Nb4BCO2 in P-3m1, No. 164
functional: DFT (PBEsol)
unit-cell volume (8 atoms): 91.33 Å³

Sr2Rh3Si in R-3m
functional: DFT (r2SCAN)
unit-cell volume (hexagonal axes, 18 atoms): 333.0 Å³

Rb2AgRhH6 in P-3m1, No. 164
functional: DFT (r2SCAN)
unit cell volume: 163.6 Å³
number of formula units Z: 1

LaPd2Zn9 in I41/amd
functional: DFT (r2SCAN)
volume of the unit cell: 769.0 Å³
number of formula units Z: 4
volume per atom: 16.02 Å³

Ni7PtGa16S32 in Cm
functional: r2SCAN+rVV10
unit cell volume: 2183 Å³
number of formula units Z: 2

CuNi3Pd2Te8 in R3m, No. 160
functional: DFT (r2SCAN)
volume of the conventional unit cell (hexagonal axes): 984.1 Å³
number of atoms in the cell: 42

Ni6SnS2 in I4mm, No. 107
functional: DFT (r2SCAN)
volume of the unit cell: 235.1 Å³
number of atoms in the cell: 18

Cs2HgSiSe4 in I-42m, No. 121
functional: r2SCAN+SOC
unit-cell volume (Z = 2): 523.3 Å³

MgCd2Y3Au2Ag in Ama2
functional: DFT (r2SCAN)
conventional cell volume (36 atoms): 815.7 Å³

TiSi5Mo2Ru4 in I4/mmm
functional: DFT-LDA
volume of the unit cell: 308.8 Å³
number of atoms in the cell: 24

Ba2CaS3 in P-3m1, No. 164
functional: SCAN+rVV10
unit cell volume: 175.2 Å³
number of atoms in the cell: 6
volume per atom: 29.19 Å³

LaAgSbO in P4/nmm, No. 129
functional: DFT (r2SCAN)
unit cell volume: 179.2 Å³
number of formula units Z: 2

ReCoIn in I4mm, No. 107
functional: DFT (r2SCAN)
unit-cell volume (Z = 2): 89.24 Å³

CaCrB3O7 in Cmme, No. 67
functional: r2SCAN+U
cell volume V (48 atoms): 420.5 Å³

CoPt6In in P4/mmm, No. 123
functional: DFT (r2SCAN)
remark: not the ground state
unit-cell volume (8 atoms): 123.2 Å³

Cu2GeSe3 in P3
functional: DFT (r2SCAN)
volume of the unit cell (Z = 2): 262.4 Å³
volume per atom: 21.87 Å³

Nb2CIn MAX phase
functional: PET-OMat-S (machine-learned potential)
volume of the conventional unit cell: 128.9 Å³
number of atoms in the cell: 8
volume per atom: 16.12 Å³

LaHCl in P4/nmm, No. 129
functional: DFT (r2SCAN)
unit cell volume (6 atoms): 116.5 Å³
volume per atom: 19.42 Å³

α-quartz-type BeF2
functional: DFT (r2SCAN)
unit cell volume (9 atoms): 97.56 Å³

CaMgAgY in F-43m
functional: DFT (PBEsol)
unit cell volume (Z = 4): 404.1 Å³
volume per atom: 25.26 Å³

AlB2-type DyGa2
functional: DFT (r2SCAN)
unit-cell volume (3 atoms): 61.80 Å³
volume per atom: 20.60 Å³

GaAl2P3 in Imm2
functional: PET-OMAD-S (machine-learned potential)
unit cell volume: 244.2 Å³
number of atoms in the cell: 12

half-Heusler FeTiTe
functional: DFT (r2SCAN)
volume of the unit cell: 199.3 Å³
number of formula units Z: 4

Ti2MnCu in Fm-3m
functional: DFT (r2SCAN)
volume of the conventional unit cell: 216.8 Å³
number of atoms in the cell: 16
volume per atom: 13.55 Å³

Hf3TiO8 in P-4m2, No. 115
functional: r2SCAN+rVV10
unit cell volume (12 atoms): 126.8 Å³

Ba12CaAg5 in Immm, No. 71
functional: DFT (r2SCAN)
conventional cell volume (36 atoms): 1722 Å³

YSc2N3 in I4/mmm, No. 139
functional: SevenNet-l3i5 (machine-learned potential)
volume of the unit cell (12 atoms): 152.8 Å³
volume per atom: 12.73 Å³

Co3NiCu2 in P-6m2
functional: PET-OMat-S (machine-learned potential)
conventional cell volume (Z = 1): 66.67 Å³

TiIrSb in P4/nmm, No. 129
functional: DFT (r2SCAN)
conventional cell volume: 107.0 Å³
number of formula units Z: 2

Sn2Si4C5Ge in Pmm2, No. 25
functional: PET-OMat-S (machine-learned potential)
unit cell volume (Z = 1): 164.2 Å³

hexagonal close-packed Lu
functional: DFT (r2SCAN)
cell volume V: 57.92 Å³
number of atoms in the cell: 2

Y6Rh5Ga in Immm, No. 71
functional: DFT (r2SCAN)
unit cell volume (24 atoms): 490.3 Å³